{"compound": "Sc4Ni2PtAu", "space_group": "R-3m", "method": "r²SCAN", "Sc 3d partial density of states at the Fermi level per eV per Sc atom": 0.50, "Ni 3d partial density of states at the Fermi level per eV per Ni atom": 0.44, "Pt 5d partial density of states at the Fermi level per eV per Pt atom": 0.14, "Au 5d partial density of states at the Fermi level per eV per Au atom": 0.096}
{"compound": "K2PdBr4F2", "space_group": "C2/m", "method": "r²SCAN+rVV10", "hull distance [meV/atom]": 49, "crystal binding energy relative to isolated atoms [eV atom⁻¹]": 3.04, "theoretical density [g/cm^3]": 3.97}
{"compound": "Zr3AlC2 MAX phase", "space_group": "P6_3/mmc", "method": "r²SCAN", "enthalpy of formation [eV atom⁻¹]": -0.85}
{"compound": "Ge(TeO3)2", "space_group": "P2_1/c", "system": "Te_i", "method": "HSE", "remark": "further charges may be stable", "(4+/2+) CTL above the VBM [eV]": 1.06, "(4+/2+) CTL below the CBM [eV]": 4.32, "(2+/+) CTL above the VBM [eV]": 2.63, "(2+/+) CTL below the CBM [eV]": 2.75, "(+/0) CTL above the VBM [eV]": 2.66, "(+/0) CTL below the CBM [eV]": 2.72}
{"compound": "Zr2Au3", "space_group": "P4/nmm", "method": "r²SCAN", "theoretical density [g/cm^3]": 13.36, "signed distance to the hull of all other phases (positive above) [meV/atom]": 20, "crystal binding energy relative to isolated atoms [eV atom⁻¹]": 4.96, "density of states at the Fermi level [per eV per atom]": 0.41}
{"compound": "Ca4Bi6O13(120) slab", "space_group": "Amm2", "system": "outermost layer 3 O, subsurface Ca, from the bulk band edges", "method": "HSE", "CBM depth below vacuum [eV]": 3.05}
{"compound": "SrCl2·2H2O", "space_group": "C2/c", "method": "r²SCAN+rVV10", "modulus of rigidity (G) [GPa]": 12.9, "elastic modulus [GPa]": 34.3, "Poisson's ratio": 0.33, "theoretical density [g/cm^3]": 2.75, "bulk modulus of elasticity [GPa]": 31.7, "universal anisotropy": 2.1, "experiment": "density 2.67 g/cm³"}
{"compound": "YCuAl5", "space_group": "P4/mmm", "method": "r²SCAN", "remark": "without LO-TO splitting", "ω_max(Γ) [cm⁻¹]": 345}
{"compound": "La3YMg4", "space_group": "P4/mmm", "method": "r²SCAN", "incompressibility [GPa]": 36}
{"compound": "BaLa2O4", "space_group": "Cmcm", "method": "r²SCAN", "enthalpy of formation [eV atom⁻¹]": -3.39}
{"compound": "CaLa3Cu4", "space_group": "P4/mmm", "method": "r²SCAN", "unscreened Drude ħω_p [eV]": 4.05, "unscreened plasma energy (minimum over polarisation directions) [eV]": 3.97, "lowest plasmon excitation energy [eV]": 11.32, "Q_LSP (−ε′/ε″) at 633 nm": 0.06, "fraction of incident sunlight absorbed by an opaque specimen [%]": 40, "luminous transmittance of a 10 nm thick film [%]": 31}
{"compound": "TiNb14Pt", "space_group": "Cmmm", "method": "r²SCAN", "Ti 3d partial density of states at the Fermi level per eV per Ti atom": 1.62, "Nb 4d partial density of states at the Fermi level per eV per Nb atom": 0.97, "Pt 5d partial density of states at the Fermi level per eV per Pt atom": 0.26}
{"compound": "Cu2ZnGeSe4(001)/Sb2S3(100) heterojunction", "method": "r²SCAN+rVV10 with HSE06 band edges", "valence band offset ΔE_v (positive if lower in Sb2S3) [eV]": 1.13, "conduction band offset ΔE_c (positive if lower in Sb2S3) [eV]": 0.15}
{"compound": "Zr4IrCu(211) slab", "space_group": "I422", "method": "r²SCAN", "meta-GGA (r2SCAN) adsorption energy for *F [eV]": -2.812}
{"compound": "Na2LiAlSb2", "space_group": "Ibam", "method": "r²SCAN+rVV10", "enthalpy of formation [eV atom⁻¹]": -0.58}
{"compound": "Nb3Re2C(211) slab", "space_group": "P4_132", "method": "r²SCAN", "surface energy [J/m2]": 2.68}